DFT results

CaPt$_{2}$As in #62 by r2SCAN+rVV10 → total magnetic moment per formula unit 0.00 μB
CoPt$_{2}$Cu$_{4}$ in #71 by DFT-r2SCAN (remark: another spin order may be lower) → net moment 2.10 μB/formula unit
LiAl$_{2}$Ti$_{2}$NbO$_{10}$ in #38 by DFT-r2SCAN → net magnetic moment 0.00 μB/formula unit
NbTiMoO$_{6}$ in #156 by DFT-HSE06 (remark: another spin order may be lower) → magnetic moment per formula unit 0.92 μB
CdFeRh$_{4}$Al$_{2}$ in #123 by optB88-vdW (remark: another spin order may be lower) → total spin moment 4.42 μB per formula unit
Zn$_{7}$Pt(O$_{2}$)$_{8}$ in #148 by DFT-r2SCAN → magnetic moment per formula unit 0.00 μB
BaU$_{2}$S$_{5}$ in #14 by DFT-r2SCAN → total magnetic moment 4.0 μB per formula unit
La$_{3}$MgAlS$_{7}$ in #173 by HSEsol → total magnetic moment 0.00 μB/formula unit
Sr$_{9}$Ti$_{8}$GeO$_{27}$ in #148 by DFT-r2SCAN → total magnetic moment 0.00 μB/formula unit
Sr3Ga2O6 in R-3 by DFT-HSE06 → total spin moment 0.00 μB/formula unit
ScAl$_{3}$O$_{6}$ in #146 by DFT-r2SCAN → magnetic moment 0.00 μB/formula unit
trigonal Y$_{2}$O$_{2}$S by DFT-HSE06 → net magnetic moment 0.00 μB/formula unit
Cs2TlCrF6 in Fm-3m by DFT-PBEsol (remark: other calculations of this phase find no net moment) → net moment per formula unit 3.0 μB
YBO$_{3}$ in #167 by DFT-r2SCAN → magnetic moment 0.00 μB per formula unit
RuPoBr$_{6}$ in #8 by r2SCAN+rVV10 (remark: the magnetic order is undecided) → net moment per formula unit 1.00 μB
Ti3Pd4Au in Pmma by DFT-r2SCAN → magnetic moment 0.00 μB/formula unit
Al2WO6 in P312 by r2SCAN+rVV10 → total spin moment 0.00 μB per formula unit
VMn in #221 by r2SCAN+rVV10 → net magnetic moment 0.19 μB per formula unit
CrFeSi2 in Fm-3m by PBEsol+SOC (remark: another spin order may be lower) → net moment m per formula unit 1.39 Bohr magnetons
Y$_{4}$Cu$_{7}$Be$_{2}$Si$_{7}$ in #99 by DFT-PBE → magnetic moment per formula unit 0.00 μB
Pb$_{5}$Ti$_{6}$O$_{15}$(SeO$_{3}$)$_{2}$ in #166 by DFT-r2SCAN → net moment m per formula unit 0.00 Bohr magnetons
Ta$_{2}$Mo$_{2}$Se$_{5}$Te$_{3}$ in #156 by PBE+D3(BJ) (remark: doubtful; another spin order may be lower) → net magnetic moment 0.75 μB per formula unit
BaAgPO$_{4}$ in #14 by DFT-r2SCAN → net moment m per formula unit 0.00 Bohr magnetons
B2 RhBe by DFT-r2SCAN → net moment per formula unit 0.00 μB